DFT-PBEsol predicts that NaZnBO<sub>3</sub> (C2/c, No. 15) has a unit cell volume (24 atoms) of 242.0 Å³.
r²SCAN+rVV10 predicts that beta-tellurium dioxide (Pbca, No. 61) has a unit cell volume of 371.0 Å³ and a number of atoms in the cell of 24.
DFT-HSE06 predicts that Tl2ZnGeS4 (I-42m) has a unit cell volume (Z = 2) of 390.3 Å³ and a volume per atom of 24.40 Å³.
MACE-MPA-0 (machine-learned potential) gives Mg2Zn4SSe2Te3 (Pm) a unit cell volume (Z = 1) of 327.6 Å³.
optPBE-vdW predicts that Ir<sub>2</sub>NiAu<sub>2</sub> (R-3m, No. 166) has a unit cell volume (hexagonal axes) of 231.2 Å³ and a number of atoms in the cell of 15.
DFT-r2SCAN predicts that Ag<sub>5</sub>Si (Amm2, No. 38) has a unit cell volume of 201.9 Å³, a number of formula units Z of 2 and a volume per atom of 16.83 Å³.
DFT-PBEsol gives Ba2Ca4SeTe5 (C2/m) a unit cell volume of 808.2 Å³ and a number of atoms in the cell of 24.
rev-vdW-DF2 gives HfSnPt<sub>2</sub>Te<sub>8</sub> (P2/m, No. 10) a unit cell volume of 340.1 Å³, a number of formula units Z of 1 and a volume per atom of 28.34 Å³.
DFT-HSE06 gives In<sub>4</sub>Al<sub>2</sub>Si<sub>3</sub>O<sub>11</sub> (P2<sub>1</sub>2<sub>1</sub>2, No. 18) a unit cell volume (Z = 2) of 675.6 Å³ and a volume per atom of 16.89 Å³.
DFT-r2SCAN predicts that AgCuHgGeS4 (Ama2) has a unit cell volume (Z = 4) of 697.9 Å³.
DFT-PBEsol predicts that TaNbBi<sub>2</sub> (Imm2, No. 44) has a unit cell volume of 181.6 Å³, a number of atoms in the cell of 8 and a volume per atom of 22.70 Å³.
SevenNet-0 (machine-learned potential) gives YAlO<sub>3</sub> (yttrium orthoaluminate) (I4/mcm, No. 140) a unit cell volume of 206.8 Å³, a number of formula units Z of 4 and a volume per atom of 10.34 Å³.
DFT-PBE predicts that SiO<sub>2</sub> (silica) (Imma, No. 74) has a unit cell volume (Z = 8) of 456.6 Å³ and a volume per atom of 19.03 Å³.
r²SCAN+rVV10 gives SrAg<sub>2</sub>SiSTe<sub>3</sub> (Cm, No. 8) (remark: doubtful: it relaxed to a cell whose proportions differ from the given one's by over 8%) a unit cell volume (Z = 2) of 458.7 Å³.
HISS predicts that w-boron nitride (P6<sub>3</sub>mc, No. 186) has a unit cell volume (Z = 2) of 23.06 Å³ and a volume per atom of 5.764 Å³.
PET-OMat-S (machine-learned potential) gives RuCuAl<sub>4</sub> (I422, No. 97) a unit cell volume (Z = 2) of 188.3 Å³.
DFT-PBE gives W<sub>2</sub>SiGe<sub>3</sub> (Amm2, No. 38) a unit cell volume (12 atoms) of 179.9 Å³.
DFT-PBE gives LiPdCu (Imma, No. 74) (remark: doubtful) a unit cell volume (12 atoms) of 184.4 Å³.
DFT-PBEsol gives BaSrAu<sub>2</sub>S<sub>2</sub>H<sub>2</sub> (P4mm, No. 99) a unit cell volume of 150.3 Å³ and a number of formula units Z of 1.
DFT-PBE gives RuCo<sub>2</sub>PdSi<sub>8</sub> (Pmmm, No. 47) a unit cell volume (12 atoms) of 170.9 Å³.
DFT-r2SCAN gives MoRh<sub>3</sub>Pt<sub>12</sub> (P4/mmm, No. 123) a unit cell volume of 240.2 Å³ and a number of atoms in the cell of 16.
PET-OMAD-S (machine-learned potential) gives Ca<sub>2</sub>WO<sub>5</sub> (C2, No. 5) a unit cell volume of 236.9 Å³ and a number of formula units Z of 2.
DFT-PBEsol gives In<sub>3</sub>GaSe<sub>4</sub> (Cmmm, No. 65) a unit cell volume (16 atoms) of 377.5 Å³ and a volume per atom of 23.59 Å³.
DFT-PBEsol gives ScGaN<sub>2</sub> (Pna2<sub>1</sub>, No. 33) a unit cell volume of 202.5 Å³ and a number of formula units Z of 4.
LAK gives MoMnFeAl (P4mm, No. 99) a unit cell volume (4 atoms) of 51.65 Å³ and a volume per atom of 12.91 Å³.
DFT-r2SCAN gives GeSiCSn (P-4m2) a unit cell volume of 145.9 Å³, a number of atoms in the cell of 8 and a volume per atom of 18.23 Å³.
DFT-r2SCAN predicts that HfTiPdCu (P4mm) has a unit cell volume (4 atoms) of 64.40 Å³.
DFT-HSE06 gives RbKAuP (P2<sub>1</sub>/m, No. 11) a unit cell volume (Z = 2) of 242.0 Å³.
PET-OMat-S (machine-learned potential) predicts that CsRb<sub>3</sub>Cu<sub>2</sub>Sn<sub>2</sub> (Pm, No. 6) has a unit cell volume of 330.4 Å³ and a number of formula units Z of 1.
r²SCAN+rVV10 predicts that LaAgTeSe (P2<sub>1</sub>/c, No. 14) has a unit cell volume (16 atoms) of 424.8 Å³ and a volume per atom of 26.55 Å³.
DFT-PBE gives Mn<sub>3</sub>IrSi (P2<sub>1</sub>3, No. 198) a unit cell volume of 263.8 Å³ and a number of atoms in the cell of 20.
DFT-r2SCAN gives InAlN<sub>2</sub> (Pmc2<sub>1</sub>, No. 26) a unit cell volume of 102.0 Å³, a number of formula units Z of 2 and a volume per atom of 12.75 Å³.